* ZrTiAs2 in P63mc: r2SCAN cell volume V 151.0 Å³, number of atoms in the cell 8, volume per atom 18.88 Å³
* In₃LuNi₃Y₂ in Amm2, no. 38: MACE-MPA-0 (machine-learned potential) unit cell volume 363.1 Å³, number of atoms in the cell 18, volume per atom 20.17 Å³
* wurtzite BP in P6₃mc, no. 186: PBEsol conventional cell volume 46.20 Å³, number of formula units Z 2, volume per atom 11.55 Å³
* AlSbP2Cl2 in P2/m: PBEsol unit cell volume (6 atoms) 131.5 Å³
* ZnIn2GeN4 in Pc: r2SCAN unit-cell volume 213.1 Å³, number of formula units Z 2, volume per atom 13.32 Å³
* GeHgSe in Pmn2₁, no. 31: PBEsol volume of the unit cell (6 atoms) 149.4 Å³
* VO2(M1) in P21/c: r2SCAN+U unit cell volume 118.6 Å³, number of atoms in the cell 12
* BiVO4 in P4/nbm: r2SCAN volume of the conventional unit cell (12 atoms) 151.3 Å³
* Cl₅K₂P in I4mm, no. 107: r2SCAN unit cell volume 449.7 Å³, number of atoms in the cell 16, volume per atom 28.11 Å³
* BaHg₂S₇Si₂ in Pc, no. 7: PBEsol conventional cell volume 648.3 Å³, number of atoms in the cell 24, volume per atom 27.01 Å³
* Ge₄Si₃Zr in Pm, no. 6: PBE conventional cell volume 158.1 Å³, number of atoms in the cell 8
* CNiSr in P4₂/mmc, no. 131: PBEsol unit-cell volume (6 atoms) 104.3 Å³, volume per atom 17.38 Å³
* CaIr2As2 in I4/mmm: PET-MAD-S 1.6 (machine-learned potential) unit-cell volume 188.6 Å³, number of atoms in the cell 10
* Al3B2As4Sb in R3m: MACE-MPA-0 (machine-learned potential) volume of the conventional unit cell (hexagonal axes, Z = 3) 617.9 Å³
* Fe₂GeSiY in I4mm, no. 107: r2SCAN volume of the unit cell 161.4 Å³, number of formula units Z 2
* K₄PbSe₂SnTe₂ in Pm, no. 6: r2SCAN cell volume (Z = 1) 404.7 Å³, volume per atom 40.47 Å³